Simulation summary

Within a photodiode's simulation (drift-diffusion from r2SCAN+rVV10 and HSE06, with an input set by hand), GeO2 (Pa-3) (wavelength: 248, thickness: 2000, diameter: 50, bias: 3, gap: HSE06, bands: semilocal, electron mobility: 190) (remark: with an input set by hand) is found to have a photodetector bandwidth of 8.59 GHz, a quantum efficiency η at λ = 248 nm of 100 %, a bandwidth × quantum efficiency of 8.59 GHz and a J_sat of 789.1 A/cm². P63/mmc WSe2(0001) on Pna21 MgGeN2(010) was studied in r2SCAN+rVV10, where its work of separation (WoS) equals 0.362 J/m², its minimum interfacial distance equals 3.05 Å and its interface dipole equals -0.135 eV. Within DFT (r2SCAN), Rb3KBi2O5 (Cm) is found to have an average partial charge on rubidium by Bader partitioning of 0.83 e, an average partial charge on potassium by Bader partitioning of 0.84 e, an average partial charge on bismuth by Bader partitioning of 1.54 e and an average partial charge on oxygen by Bader partitioning of -1.28 e. HfO2 (Pbcn) was studied in DFT (r2SCAN), where its formation enthalpy equals -3.76 eV per atom. As measured, HfO2 (phase not stated) has a formation enthalpy of -1145.5 kJ/mol.